First-principles data

crystal & space group & method & result \\
\hline
tetragonal S1 Sr3 Te2 & No. 139 & r2SCAN+rVV10 & elastic tensor component C$_{11}$ 71.9 GPa; elastic tensor component C$_{12}$ 34.3 GPa; elastic tensor component C$_{13}$ 12.5 GPa; elastic tensor component C$_{33}$ 97.9 GPa; elastic tensor component C$_{44}$ 18.8 GPa; elastic tensor component C$_{66}$ 41.7 GPa \\
tetragonal Be1 Hg3 S4 & No. 121 & r2SCAN & elastic tensor component C$_{11}$ 86.8 GPa; elastic tensor component C$_{12}$ 58.0 GPa; elastic tensor component C$_{13}$ 57.8 GPa; elastic tensor component C$_{33}$ 83.9 GPa; elastic tensor component C$_{44}$ 28.8 GPa; elastic tensor component C$_{66}$ 33.4 GPa \\
triclinic Cu6 Ge1 Zn2 & No. 2 & r2SCAN & elastic tensor component C$_{45}$ 5.4 GPa; elastic tensor component C$_{46}$ 26.0 GPa; elastic tensor component C$_{56}$ -0.9 GPa \\
HfTaN & C2/m & r2SCAN & elastic tensor component C$_{46}$ 19.0 GPa \\
tetragonal Ca1 Rh2 Y2 & No. 127 & r2SCAN & elastic tensor component C$_{11}$ 106 GPa; elastic tensor component C$_{12}$ 62.3 GPa; elastic tensor component C$_{13}$ 72.0 GPa; elastic tensor component C$_{33}$ 90.2 GPa; elastic tensor component C$_{44}$ 27.3 GPa; elastic tensor component C$_{66}$ 27.6 GPa \\
monoclinic O9 Pb3 Ti2 Zr1 & No. 8 & r2SCAN & elastic tensor component C$_{46}$ 5.3 GPa \\
tetragonal As2 Cr1 Cu1 Sr1 & No. 119 & r2SCAN & elastic tensor component C$_{11}$ 118 GPa; elastic tensor component C$_{12}$ 30.0 GPa; elastic tensor component C$_{13}$ 46.8 GPa; elastic tensor component C$_{33}$ 76.4 GPa; elastic tensor component C$_{44}$ 21.8 GPa; elastic tensor component C$_{66}$ 28.6 GPa \\
orthorhombic Ni1 Pd3 V2 & No. 25 & r2SCAN & elastic tensor component C$_{11}$ 309 GPa; elastic tensor component C$_{12}$ 137 GPa; elastic tensor component C$_{13}$ 76.4 GPa; elastic tensor component C$_{22}$ 247 GPa; elastic tensor component C$_{23}$ 174 GPa; elastic tensor component C$_{33}$ 301 GPa \\